BaLiCuAs2 (P4/nmm, tetragonal) by HSE03 → unit cell volume (Z = 2) 209.6 Å³
LaY2As2 (P4/mbm, tetragonal) by r²SCAN+rVV10 → unit-cell volume (10 atoms) 250.7 Å³, volume per atom 25.07 Å³